Simulation summary

We ran r2SCAN on ZnIn₂SnN₄ (Pmn2₁, No. 31) and found that its volume of the unit cell is 232.3 Å³ and its number of formula units Z is 2.

We ran PBE on In₁₀GaSn (C2, No. 5) and found that its cell volume (24 atoms) is 649.0 Å³.

We ran r2SCAN on Ag₂Au₃ (P4/m, No. 83) and found that its conventional cell volume is 173.9 Å³ and its number of atoms in the cell is 10.

We ran PBEsol on Ba₃TiO₅ (I4/mcm, No. 140) and found that its volume of the conventional unit cell is 616.0 Å³ and its number of atoms in the cell is 36.

When In₂Ga₂Se₃Te (Pm, No. 6) is calculated with HSE06+D3(BJ), the unit cell volume (8 atoms) is 216.5 Å³ and the volume per atom is 27.07 Å³.

When SiAs4Se8 (F-43m) is calculated with r2SCAN+rVV10, the unit cell volume is 1299 Å³ and the number of formula units Z is 4.

When CrRu₅ (P-62m, No. 189) is calculated with PBEsol, the conventional cell volume (Z = 1) is 78.00 Å³ and the volume per atom is 13.00 Å³.

When Mg4RhPtSi2 (P-6m2) is calculated with r2SCAN, the volume of the unit cell is 134.0 Å³, the number of formula units Z is 1 and the volume per atom is 16.75 Å³.

When K₃GaP₂ (C2/c, No. 15) is calculated with PBEsol, the unit cell volume (24 atoms) is 856.4 Å³.

We ran r2SCAN+U on Li₃Mn₄PaO₁₂ (Im-3, No. 204) and found that its unit cell volume is 375.6 Å³ and its number of atoms in the cell is 40.

We ran r2SCAN on Pb₃ZnS₂Se₂ (R3m, No. 160) and found that its volume of the unit cell (hexagonal axes, Z = 3) is 624.4 Å³.

We ran r2SCAN on LiGaNbN3 (P21) and found that its unit cell volume is 293.3 Å³ and its number of formula units Z is 4.

We ran r2SCAN on BaSr6Pd (I4/m) and found that its unit cell volume is 1567 Å³, its number of formula units Z is 4 and its volume per atom is 48.96 Å³.

We ran Stillinger-Weber (force field) on Hg3S2Se (P3m1) and found that its volume of the conventional unit cell (12 atoms) is 312.9 Å³.

We ran optB88-vdW on InAlGaP₃ (Cc, No. 9) and found that its cell volume (Z = 4) is 545.0 Å³.

When HfSe (P-6m2) is calculated with r2SCAN, the cell volume (2 atoms) is 38.46 Å³.

We ran MACE-MPA-0 (machine-learned potential) on La₃AlO₆ (P3m1, No. 156) and found that its unit cell volume is 147.5 Å³, its number of atoms in the cell is 10 and its volume per atom is 14.75 Å³.

When NaSi3BO8 (P-1) is calculated with r2SCAN+rVV10, the volume of the conventional unit cell is 289.9 Å³ and the number of formula units Z is 2.

We ran r2SCAN on KScZr₂O₆ (Amm2, No. 38) and found that its unit cell volume is 282.5 Å³ and its number of formula units Z is 2.

When Ti₄Ge₂C₃ (P-3m1, No. 164) is calculated with r2SCAN, the unit-cell volume is 112.1 Å³ and the number of formula units Z is 1.

We ran PBEsol on Ta4Co6RhCu (Cm) and found that its cell volume V (24 atoms) is 305.4 Å³.

We ran PBE on LaCu₂Ge₂ (I4/mmm, No. 139) and found that its unit cell volume (Z = 2) is 184.3 Å³.

We ran r2SCAN+rVV10 on Cd₃Te₄ (R-3m, No. 166) and found that its cell volume V (hexagonal axes, 21 atoms) is 727.2 Å³.

When full-Heusler LiPd₂Ge is calculated with HSE06, the volume of the conventional unit cell (16 atoms) is 217.9 Å³.